{"compound": "GaSb3(PO4)6", "space_group": "R3", "method": "r2SCAN", "vibrational entropy (50 K) [J/(mol K)]": 31, "vibrational entropy (100 K) [J/(mol K)]": 122, "vibrational entropy (200 K) [J/(mol K)]": 333, "vibrational entropy (298 K) [J/(mol K)]": 520, "vibrational entropy (600 K) [J/(mol K)]": 966, "vibrational entropy (1000 K) [J/(mol K)]": 1357}
{"compound": "MgNi2Sb", "space_group": "Fm-3m", "system": "(110) surface, 6.5 Å film", "method": "PBEsol+DMFT", "electronic heat capacity coefficient γ [mJ/(mol K²)]": 11.980}